Simulation summary

Cs2Mg2CuAgSe4 (C2/m) by LDA → electron effective mass m* 0.35 m_0
C16H28CuN4O14 (P-1) by r²SCAN+rVV10 → net magnetic moment μ 0.02 Bohr magnetons per atom
CuSe3SrY (Cmcm) by r2SCAN → electronic contribution to the dielectric constant 6.69, ionic contribution to the dielectric constant 8.50, optical refractive index 2.59, n_max − n_min 0.175, below-gap reflectance 0.196, αe 23.0 Å³ per formula unit
MgPbS4SnZn (P2/m) by r2SCAN (remark: doubtful: the cell and its end members may not have kept one structure) → alloy formation enthalpy from the P2/m parent compounds Mg2PbSnS4 and Zn2PbSnS4 5.843 meV per atom
M'-type lutetium orthotantalate, Mg_Lu center by DD-RSH-CAM (remark: further charges may be stable) → ε(-/0) − Ev 1.55 eV, Ec − ε(-/0) 5.41 eV
C17H12FN3OS2 (P-1) by r²SCAN+rVV10 → hole effective mass mh* at 5° to the [111] axis 4.0 m_0, hole effective mass mh* at 5° to the [11−1] axis 38 m_0
Pb2S6UY (R3) by r²SCAN+rVV10 → Vzz(Y) 1.72 ×10²¹ V/m², Y-site field-gradient asymmetry parameter 0.00
Al4CuPt2 (R-3m) by LAK → D(E) averaged from about 0.2 eV below to about 0.2 eV above EF 0.298 states/eV per atom
CuNaS2SeTi (Cmcm) by r2SCAN → solar-weighted absorptance of an optically thick sample 65 %, visible light transmittance of a 10 nm film 50 %, width of the hyperbolic region 0.00 eV, average interband dielectric loss factor ε″ over the 800–2500 nm band 7.7
K3PaNb2O9 (P-3m1) by r2SCAN → electron density-of-states effective mass 2.7 m_0, effective density of states in the conduction band at 300 K 1.1e+20 per cm³, energy separation to the next conduction band 0.00 eV, effective mass of holes 2.1 m_0, hole DOS effective mass 8.4 m_0, hole effective density of states (Nv) at 300 K 6.1e+20 per cm³
thorium diarsenide (P4/nmm) by r2SCAN → Im ε_inter at ħω = 3 eV 17, Im ε_inter at ħω = 5 eV 11
Ba2Sb3Sr2 (C2/m) by r²SCAN+rVV10 → C46 1.0 GPa
Fm-3m ThN(100) on C2/c GdNbO4(110) by r²SCAN+rVV10 → minimum interfacial distance 2.44 Å, potential step due to the interface dipole 0.86 eV
Mg6SbZn (Amm2) by r2SCAN → L* value 91, color coordinate a* -1, CIE 1976 b* coordinate -1, CIELAB chroma C* 2
F5NaPb (C2/c) by r2SCAN → hull distance 21 meV per atom, atomization energy per atom 3.56 eV per atom, ρ 4.63 g/cm^3, formation energy per atom including spin-orbit coupling -2.330 eV per atom
ClCs2F (R-3m) by HSE06 → theoretical Eg 6.47 eV
CaLu3Sc4Ir8 (Pm-3m) by r2SCAN → elastic shear modulus 71 GPa, Young's modulus 184 GPa
AlMn5V4 (P4/mmm) by r2SCAN → bare Drude plasma energy 4.10 eV, minimum Drude plasma frequency over polarization directions 3.90 eV, lowest plasmon energy 15.97 eV, solar-weighted absorptance of an optically thick sample 47 %, visible light transmittance of a 10 nm film 26 %, width of the hyperbolic region 0.00 eV
CuC2O2N2H10Cl2 (P-1) by r²SCAN+rVV10 → largest sphere-integrated spin magnetic moment 0.61 μ_B
P63mc CdBr2(0001) [4H polytype] on Fd-3m Ge(111) by r²SCAN+rVV10 with HSE06 band edges → valence band offset (CdBr2 relative to Ge) -3.10 eV, conduction band offset (CdBr2 relative to Ge) 0.117 eV
Cd2GePbRb4 (Amm2) by r2SCAN → theoretical Eg 0.35 eV
N4NbTi2 (Cmmm) by PBEsol → B0 219 GPa
BaSrY4O8 (Pmc21) by r2SCAN → electron polaron coupling constant α 2.75, electron polaron binding energy 178 meV, electron effective mass including polaronic renormalisation 1.4 m_0, mean longitudinal optical phonon energy 63 meV
Ir3Mn (P4/mmm) by PBEsol+SOC (remark: not the ground state) → D(E) averaged from about 0.4 eV below to about 0.4 eV above EF 0.992 states/eV per atom, maximum local spin moment 2.346 μ_B, max. abs. orbital moment on a single atom 0.116 μ_B